{"formula": "MnBe2BaF8", "sg": "C2/m, no. 12", "xc": "r2SCAN+U", "dNN(Be–F) [Å]": 1.51, "dNN(Mn–F) [Å]": 2.05, "dNN(Ba–F) [Å]": 2.65}
{"formula": "BiBaS2F", "sg": "P4/nmm, no. 129", "xc": "r2SCAN+rVV10", "dNN(Bi–S) [Å]": 2.47, "dNN(Ba–F) [Å]": 2.61}
{"formula": "NpPdCsSe3", "sg": "Cmcm, no. 63", "xc": "r2SCAN+rVV10", "dNN(Pd–Se) [Å]": 2.52, "dNN(Np–Se) [Å]": 2.81, "dNN(Cs–Se) [Å]": 3.61}
{"formula": "RhLi4H4", "sg": "I4/m, no. 87", "xc": "r²SCAN", "dNN(Rh–H) [Å]": 1.70, "dNN(Li–H) [Å]": 1.94}
{"formula": "EuRb2P2O7", "sg": "C2/c, no. 15", "xc": "r²SCAN", "dNN(P–O) [Å]": 1.51, "dNN(Eu–O) [Å]": 2.48, "dNN(Rb–O) [Å]": 2.86}
{"formula": "SrAuSn3", "sg": "I4mm", "xc": "r²SCAN", "dNN(Au–Sn) [Å]": 2.68, "dNN(Sr–Sn) [Å]": 3.70}
{"formula": "Rh4BaSi4", "sg": "I4/m, no. 87", "xc": "r²SCAN", "dNN(Rh–Si) [Å]": 2.32, "dNN(Ba–Si) [Å]": 3.49}
{"formula": "C15 Fe2Zr", "xc": "r²SCAN", "minimum Fe–Fe interatomic distance [Å]": 2.51, "dNN(Zr–Fe) [Å]": 2.94}
{"formula": "Y2MgGa3", "sg": "Fmmm", "xc": "r²SCAN", "minimum Ga–Ga interatomic distance [Å]": 2.55, "dNN(Mg–Ga) [Å]": 2.63, "dNN(Y–Ga) [Å]": 3.11, "dNN(Y–Mg) [Å]": 3.17}
{"formula": "Ti4AgSe8", "sg": "F-43m, no. 216", "xc": "r²SCAN", "dNN(Ag–Se) [Å]": 2.52, "dNN(Ti–Se) [Å]": 2.55}
{"formula": "TaCs2I2Cl4", "sg": "I4/mmm, no. 139", "xc": "r2SCAN+rVV10", "dNN(Ta–Cl) [Å]": 2.41, "dNN(Ta–I) [Å]": 2.81, "dNN(Cs–Cl) [Å]": 3.77}
{"formula": "Al2Ga8Mg", "sg": "Cmmm, no. 65", "xc": "r²SCAN", "dNN(Ga–Al) [Å]": 2.66, "dNN(Mg–Ga) [Å]": 2.83}
{"formula": "Ag3LiTe2", "sg": "C2/m, no. 12", "xc": "r²SCAN", "dNN(Ag–Te) [Å]": 2.75, "dNN(Li–Te) [Å]": 2.91}
{"formula": "TaRb2FrTe4", "sg": "I-42m, no. 121", "xc": "r2SCAN+rVV10", "dNN(Ta–Te) [Å]": 2.62, "dNN(Rb–Te) [Å]": 3.57, "dNN(Fr–Te) [Å]": 3.79}
{"formula": "Mg5Ru", "sg": "C2/m", "xc": "r²SCAN", "dNN(Mg–Ru) [Å]": 2.69, "minimum Mg–Mg interatomic distance [Å]": 2.94}
{"formula": "MnLaOTe2", "sg": "C2/m, no. 12", "xc": "r²SCAN", "dNN(Mn–O) [Å]": 2.21, "dNN(La–O) [Å]": 2.38, "dNN(Mn–Te) [Å]": 2.75}